DFT results

HSE06 with r²SCAN's spin-orbit shift run on bilayer with HfSeS on top of MoxW1−xS2 (x = 0.75) finished: theoretical lower sheet's gap = 2.064 eV, theoretical upper sheet's gap = 1.411 eV
r²SCAN run on CaTeO4 [P21/c] finished: formation energy = -1.93 eV per atom
r²SCAN with HSE06 band edges run on CoGa3/ZnSe(001) Schottky contact (remark: this method failed its lab check) finished: electron barrier = 0.79 eV, hole barrier = 1.50 eV
GGA-PBEsol run on D022 titanium trialuminide finished: volume = 15.6 Å³ per atom
r²SCAN+rVV10 with HSE06 band edges run on cubic CsPbF3(100) covered by cubic Sc3InN(100) (remark: this method failed a lab check: a barrier's change between two metals on one substrate) finished: electron barrier = 0.404 eV, hole barrier = 2.36 eV
r²SCAN+U run on Cl6 In3 Pu1 [P2_1/c] finished: other spins edge below the valence band top = 0.37 eV, other spins edge above the conduction band bottom = 1.05 eV
r²SCAN with HSE06 band edges run on skutterudite CoAs3 [Im-3], Te on As's site, in the growth that favours it most (remark: further charges may be stable) finished: formation energy with Fermi level in mid gap = 1.04 eV
SOGGA run on Ag8 In5 Ni1 [Amm2], biaxial ε_∥ = -1.5%, (001) plane finished: theoretical band gap = 0.00 eV
r²SCAN run on Mn1 O1 Sb1 Sm1 [P4/nmm] finished: rms displacement at 298 K (O, c) = 0.099 Å, rms displacement at 298 K (O, perpendicular to c) = 0.076 Å
r²SCAN+rVV10 run on Al1 As1 Be1 Ga1 Sb1 Te2 Zn1 [R3m] finished: magnetic moment = 0.00 μB per atom
r²SCAN run on Ta3 W1(110) surface [P4/mmm] finished: surface energy = 2.76 J/m²
r²SCAN+rVV10 run on Ge1 S3 Ta1(001) surface [Pnma], S (out of TaS2) termination above Ge, S, TaS (out of TaS2) and TaS2 finished: outer atoms move out from slab middle (S) = 0.12 Å